First-principles data

Compound; Symmetry; observed; Theory; Result
cubic FeGeRuZr; F-43m; -; GGA-PBEsol; extinction coefficient at 193 nm 2.349
rhombohedral O3SiZn; R3c; O3SiZn (amorphous): refractive index = 1.65 (at 589 nm); GGA-PBEsol; "extinction coefficient at 193 nm 0.288; zero-frequency electronic refractive index (directional average) 2.006; double refraction (n_e − n_o) -0.024"